{"compound": "CsCoO2", "space_group": "Cmce", "method": "r²SCAN+U", "energy above hull [meV/atom]": 0.0, "density [g/cm³]": 4.80}